Q: What does DFT (r2SCAN) give for Ba8PtIn2 (C2/m)?
A: The electrons per atom (filled shells, In 5p) is 3.6 and the band centre from the Fermi level (filled shells, In 5p) is -0.81 eV.

Task: estimate the r2SCAN+rVV10 result for La5AgBi3 (P63/mcm).
Answer: electrons per atom (filled shells, Bi 6s) 1.6, band centre from the Fermi level (filled shells, Bi 6s) -10.88 eV, electrons per atom (filled shells, Bi 6p) 3.6 and band centre from the Fermi level (filled shells, Bi 6p) -2.45 eV

Q: What does r2SCAN+rVV10 give for Ca2PbSnCl8 (P2/m)?
A: The electrons per atom (filled shells, Cl 3p) is 5.6 and the band centre from the valence band top (filled shells, Cl 3p) is -2.49 eV.

Q: What does DFT (r2SCAN) give for LaCuSn3 (Cmmm)?
A: The electrons per atom (filled shells, Sn 5s) is 1.4, the band centre from the Fermi level (filled shells, Sn 5s) is -7.88 eV, the electrons per atom (filled shells, Sn 5p) is 2.7 and the band centre from the Fermi level (filled shells, Sn 5p) is -3.21 eV.

Task: estimate the r2SCAN+U result for BaMo2O3(PO4)(P2O7) (Cc).
Answer: electrons per atom (filled shells, O 2p) 4.9 and band centre from the valence band top (filled shells, O 2p) -3.90 eV

Q: What does r2SCAN+U give for V3O2(BO3) (P21212)?
A: The electrons per atom (filled shells, V 3d) is 3.4, the band centre from the valence band top (filled shells, V 3d) is -1.82 eV, the electrons per atom (filled shells, B 2p) is 1.0, the band centre from the valence band top (filled shells, B 2p) is -7.71 eV, the electrons per atom (filled shells, O 2p) is 5.0 and the band centre from the valence band top (filled shells, O 2p) is -5.77 eV.

Q: What does DFT (r2SCAN) give for Pd5CuGa6 (Cmmm)?
A: The electrons per atom (filled shells, Ga 4p) is 2.2 and the band centre from the Fermi level (filled shells, Ga 4p) is -4.35 eV.

Task: estimate the DFT (r2SCAN) result for Ac2O2Se (P-3m1).
Answer: electrons per atom (filled shells, Ac 6d) 1.3, band centre from the valence band top (filled shells, Ac 6d) -2.17 eV, electrons per atom (filled shells, Ac 5f) 0.4, band centre from the valence band top (filled shells, Ac 5f) -1.63 eV, electrons per atom (filled shells, O 2p) 4.7 and band centre from the valence band top (filled shells, O 2p) -2.07 eV